Task: estimate the r²SCAN result for Cu3Zn (Pm-3m).
Answer: mean linear thermal expansion coefficient at 300 K within the full quasi-harmonic approximation (r2SCAN) 17.8 ppm/°C, percentage of the positive CTE contribution offset by negative-Grüneisen modes at 300 K (r2SCAN) 0.00 % and E·⟨α$_L$⟩² (⟨α$_L$⟩ from r2SCAN at T = 300 K) 33.3 J/(m³ K²)